First-principles data

CsCl-type TlBr by DFT-PBEsol -> unit cell volume (2 atoms) 59.94 Å³
As1 Ge1 H1 [P3m1, No. 156] by r2SCAN+rVV10 -> unit cell volume 60.57 Å³, number of atoms in the cell 3, volume per atom 20.19 Å³
YC12 [Fm-3m] by DFT-PBEsol -> unit cell volume 364.4 Å³, number of formula units Z 4
Ag1 Al3 Ca2 [P6_3/mmc, No. 194] by DFT (r2SCAN) -> unit cell volume 252.4 Å³, number of formula units Z 2
perovskite-type Sc3InB by DFT-PBEsol -> unit cell volume 99.77 Å³, number of atoms in the cell 5
Cd1 Ge4 O10 Zn1 [Amm2, No. 38] by DFT (LDA) (remark: doubtful: it relaxed to a cell whose proportions differ from the given one's by over 8%) -> unit cell volume 349.8 Å³, number of formula units Z 2
BaLaTe2 [P4/mmm] by DFT-PBEsol -> unit cell volume 145.4 Å³, number of atoms in the cell 4
Ba2 Np1 O4 [I4/mmm, No. 139] by DFT (r2SCAN) -> unit cell volume (14 atoms) 265.3 Å³